With GGA-PBE, we obtain for Ge7Si9 (P3m1) a cell volume of 348.1 Å³ and a number of atoms in the cell of 16.

With r2SCAN+rVV10, we obtain for D022 TaPd$_3$ a cell volume (Z = 2) of 121.0 Å³.

With r2SCAN meta-GGA, we obtain for tetragonal GdAu$_2$ (I4/mmm) a cell volume (6 atoms) of 128.5 Å³.

Calculations on rhombohedral HgPbF$_6$ (R$\bar{3}$) with PET-MAD-S 1.6 (machine-learned potential) yield a cell volume (hexagonal axes, 24 atoms) of 387.4 Å³.

Calculations on orthorhombic Pt2FeCr (Pmmn) with PET-OMat-S (machine-learned potential) yield a cell volume (Z = 2) of 106.1 Å³.

With GGA-PBEsol, we obtain for GaLuO3 (R3c) a cell volume (hexagonal axes, 30 atoms) of 332.9 Å³.

With PET-OMat-S (machine-learned potential), we obtain for orthorhombic CoNi$_3$Cu$_3$ (Imm2) a cell volume (Z = 2) of 156.5 Å³.

With WC, we obtain for cotunnite-type CaCl2 (Pnma) a cell volume (12 atoms) of 263.5 Å³.